Task: estimate the HSE06 result for Ac<sub>3</sub>WO<sub>7</sub> (space group Cmcm).
Answer: theoretical direct band gap 1.62 eV

Q: What does r2SCAN give for Sc<sub>2</sub>Pt<sub>9</sub>Bi (space group P4/mmm)?
A: The optical dielectric constant (real part, 633 nm) is 15 and the imaginary part of the relative permittivity at 633 nm is 32.

Task: estimate the r2SCAN+rVV10 and r2SCAN result for Al<sub>2</sub>SbAs (space group P-4m2).
Answer: dominant Raman mode frequency 367 cm-1, % of total integrated Raman intensity in the dominant peak 42, scattering efficiency of the strongest Raman line 1100 ×10⁻⁹ per cm per sr, total Raman scattering efficiency 2500 ×10⁻⁹ per cm per sr and isotropic average of the electronic dielectric tensor 9.36

Task: estimate the r2SCAN result for tin-119 Mössbauer spectra of Ba<sub>3</sub>PdSn<sub>3</sub> (space group C2/m).
Answer: site-averaged isomer shift δ<sub>IS</sub> (CaSnO<sub>3</sub> or SnO<sub>2</sub> reference) 2.01 mm/s

Q: What does r2SCAN give for Ti<sub>2</sub>Rh<sub>3</sub>Sn<sub>2</sub> (space group R3m)?
A: The average QTAIM atomic volume of Ti is 10.5 Å^3, the average QTAIM atomic volume of Rh is 19.8 Å^3 and the average QTAIM atomic volume of Sn is 19.5 Å^3.

Q: What does r2SCAN+U give for Li3MnO4 (space group Pnma)?
A: The formation energy from the elements is -1.98 eV per atom.

Q: What does PBEsol give for Ba<sub>3</sub>PCl<sub>3</sub> (space group Pm-3m) (remark: doubtful)?
A: The ε<sub>s</sub> is 14.6.

Task: estimate the r2SCAN result for In2SnTeO8 (space group Cmmm).
Answer: electronic band gap at the r2SCAN level without SOC 1.36 eV

Q: What does r2SCAN give for Pd<sub>4</sub>AgGa (space group Cmmm)?
A: The elastic constant C<sub>11</sub> is 210 GPa, the elastic constant C<sub>12</sub> is 153 GPa, the elastic constant C<sub>13</sub> is 118 GPa, the elastic constant C<sub>22</sub> is 187 GPa, the elastic constant C<sub>23</sub> is 159 GPa and the elastic constant C<sub>33</sub> is 208 GPa.

Q: What does r2SCAN give for PuCoBC (space group P4/nmm)?
A: The Pu 6d PDOS at E<sub>F</sub> (states/eV/Pu atom) is 0.23, the Pu 5f PDOS at E<sub>F</sub> (states/eV/Pu atom) is 1.59, the Co 3d PDOS at E<sub>F</sub> (states/eV/Co atom) is 0.53, the B 2p PDOS at E<sub>F</sub> (states/eV/B atom) is 0.17 and the C 2p PDOS at E<sub>F</sub> (states/eV/C atom) is 0.16.

Task: estimate the r2SCAN result for Y<sub>2</sub>ZrAg (space group P4/mmm).
Answer: formation energy from the elements -0.08 eV per atom

Task: estimate the r2SCAN+SOC result for mobile holes (h⁺) in La<sub>2</sub>HfN<sub>2</sub>Se<sub>2</sub> (space group I4/mmm) (remark: The undoped crystal's own electrons and holes change the coefficient by 10 μV/K or more up to 10¹⁸ per cm³ at 900 K, and the second set's often at heavier doping and lower temperature too. Those values hang on the gap, and on giving electrons and holes the same relaxation time. r2SCAN usually makes a gap too narrow. HSE06 gives these bands a gap of 1.59 eV).
Answer: maximum PF/τ at 300 K with a Seebeck coefficient of at least 100 μV/K in magnitude 3.5 ×10¹⁰ W/(m K² s)